Computed values

orthorhombic CsNaSe3 (#36) by r²SCAN+rVV10 → energy above the ground-state hull 25 meV/atom, crystal binding energy relative to isolated atoms 2.89 eV atom⁻¹, ρ_calc 4.20 g/cc
In2AlSb3 (I4/mmm) by HISS+SOC → theoretical E_gap 0.00 eV
Ti3InN(100) [Pm-3m] grown on lithium iodide (100) [Fm-3m] by r²SCAN+rVV10 (remark: this method failed a lab check: work of separation) → work of separation (WoS) 0.815 J m-2
rhombohedral In2SnSb2Te2 (#166), non-spin-polarized by r2SCAN → theoretical E_gap 0.00 eV